First-principles data

Q: What does r2SCAN+rVV10 give for Pbam PbZrO3(001) on P4mm BaTiO3(110), fit 2?
A: The interface separation energy is 1.21 J/m^2, the minimum distance across the interface d_min is 2.11 angstrom and the interfacial dipole energy is 0.663 eV.

Task: estimate the r2SCAN+rVV10 result for Na3LiTh2Te6 (space group C2/m).
Answer: per-atom electron population of the occupied Th(6d) states 2.4, per-atom electron population of the occupied Th(5f) states 0.6, occupied Th 5f band centre relative to the VBM -0.73 eV, per-atom electron population of the occupied Te(5s) states 1.7, occupied Te 5s band centre relative to the VBM -9.73 eV and per-atom electron population of the occupied Te(5p) states 4.7

Q: What does r2SCAN meta-GGA give for Be2SSe (space group P-4m2) (uniaxial [110] strain of -0.8%)?
A: The energy difference ΔE with respect to the unstrained lattice is 0.387 meV atom⁻¹ and the uniaxial tensile stress (negative in compression) is -0.913 GPa.

Task: estimate the r2SCAN meta-GGA result for Sr2Ir4Sn3Bi (space group P-4m2).
Answer: density of states at the Fermi energy including spin-orbit interaction 0.48 per eV per atom

Q: What does HSE06 hybrid DFT give for V2GaC (space group P63/mmc)?
A: The mean density of states in a window of roughly ±0.2 eV centred on E_F is 0.426 states/eV per atom.

Task: estimate the MACE-MPA-0 (machine-learned potential) result for β-molybdenum monoboride (space group Cmcm) (biaxial ε_∥ = -1.6%, (001) plane).
Answer: lowest zone-center optical phonon frequency (negative if imaginary) 191.1 cm-1

Task: estimate the GGA-PBEsol result for the (11-20) surface of Ti2InN (space group R3m) (4.6 Å film).
Answer: WF 3.77 eV

Task: estimate the r2SCAN meta-GGA result for LaIr2In2 (space group P4/nmm).
Answer: net spin moment 0.00 μB/atom

Task: estimate the r2SCAN meta-GGA result for Sr2PdPt3Zn4 (space group P-4m2).
Answer: resistivity × MFP, worst axis 36.9 ×10⁻¹⁶ Ω m²

Q: What does r2SCAN+rVV10 give for Rb2AuTaS4 (space group Fddd)?
A: The c-axis hole mass m_h,c is 0.93 m_e, the m_h* along a is 1.0 m_e and the hole effective mass along b is 3.4 m_e.

Task: estimate the r2SCAN with HSE06 band edges result for the H_i defect in LiCuO (space group I4/mmm).
Answer: (+1/0) thermodynamic transition level above the valence band edge 0.63 eV, (+1/0) thermodynamic transition level below the conduction band edge 1.67 eV, (0/-1) thermodynamic transition level above the valence band edge 1.61 eV and (0/-1) thermodynamic transition level below the conduction band edge 0.69 eV

Q: What does HSE06 hybrid DFT give for Zr3Rh2PdAl2In (space group Amm2)?
A: The mean density of states in a window of roughly ±0.4 eV centred on E_F is 0.363 states/eV per atom and the highest Gamma-point phonon wavenumber of the calculated cell is 333.9 cm-1.